Computed values

AuCuFe2O4 [P-6m2], -1.2% biaxial strain in the (0001) plane
functional: PBEsol+DMFT
largest persistent d-electron local moment in the paramagnet: 4.733 Bohr magnetons
max. d-shell μ<sub>inst</sub>: 4.758 Bohr magnetons

amorphous SiO<sub>2</sub>/largely crystalline HfO<sub>2</sub> with a mixed oxide layer of 75% Ga and 25% Sc
functional: DFT (r2SCAN)
remark: a learned potential made the glass
Vth change: 0.043 V
additional thickness: 2.085 Å
ΔE per cation vs. crystalline oxide: 0.265 eV

AgTa2Se2S4 [C2/m]
functional: r²SCAN+rVV10
area-normalized exfoliation energy: 21.8 meV Å⁻²
energy cost per atom of exfoliating a layer: 76 meV/atom
N(E<sub>F</sub>) of the monolayer: 0.51 per eV per atom
Φ<sub>monolayer</sub>: 5.53 eV
layer thickness between outermost atomic planes: 3.61 Å

ordered Mg<sub>0.75</sub>Hg<sub>0.25</sub>S [Pmn2<sub>1</sub>, orthorhombic], mercury antisite on the sulfur site (Hg<sub>S</sub>), site 2a at 0 0.84 0.11, in the growth that favours it most
functional: r²SCAN with HSE06 band edges
remark: further charges may be stable
formation energy at the VBM for charge state +2: -0.69 eV
formation energy at the VBM for charge state +1: 1.48 eV
formation energy at the VBM for charge state 0: 3.17 eV
formation energy at the VBM for charge state -1: 6.45 eV
formation energy at the VBM for charge state -2: 9.31 eV
formation energy at the VBM for charge state -3: 13.08 eV

V<sub>2</sub>O<sub>5</sub> [Cc, monoclinic], conduction-band electrons
functional: HSE06 + spin-orbit coupling
peak relaxation-time-normalized power factor at 300 K: 6.0 ×10¹⁰ W/(m K² s)
peak relaxation-time-normalized power factor at 600 K: 16 ×10¹⁰ W/(m K² s)
peak relaxation-time-normalized power factor at 900 K: 23 ×10¹⁰ W/(m K² s)

Sn(SeO<sub>3</sub>)<sub>2</sub> [P2<sub>1</sub>/c, monoclinic], substitutional antimony on the tin site (Sb<sub>Sn</sub>), in the growth that favours it most
functional: r²SCAN with HSE06 band edges
formation energy at the VBM for charge state +1: -2.57 eV
formation energy at the VBM for charge state -1: 3.92 eV

Fr<sub>4</sub>HgSb<sub>2</sub> [R-3m, rhombohedral], (0001) surface
functional: r²SCAN+rVV10
surface ionization energy: 2.19 eV

BaSrSn<sub>2</sub>Sb [Imm2, orthorhombic]
functional: r²SCAN+rVV10
small-sphere absorption in water over the 400–700 nm range: 14 μm²/μm³
small-sphere absorption in water over the 700–1350 nm range: 6.2 μm²/μm³